| Compound | Space group | Theory | Lightness (L*) | CIELAB a* | CIELAB b* | C* (CIELAB color) |
|---|---|---|---|---|---|---|
| SrBi2 | P21/m | r2SCAN+rVV10 | 79 | 2 | 0.00 | 2 |
| SrScGa4 | P6/mmm | r2SCAN | 73 | 0.00 | 4 | 4 |
| Mg6Pd5In | Immm | r2SCAN | 84 | 6 | 8 | 10 |
| SrCaMgGa | F-43m | r2SCAN | 84 | -3 | -3 | 4 |
| SrFe6Ge6 | P6/mmm | r2SCAN | 76 | -1 | 0.00 | 1 |
| LaScNi4 | F-43m | r2SCAN | 83 | 0.00 | 6 | 6 |
| Mo2IrPt | Pmmm | r2SCAN | 84 | -1 | 1 | 1 |
| ScIrSn2 | Cmcm | r2SCAN | 78 | 2 | 4 | 4 |